Computed values

orthorhombic tridymite (SiO2) in C222_1
functional: rigid-ion Morse (force field)
cell volume V (24 atoms): 364.7 Å³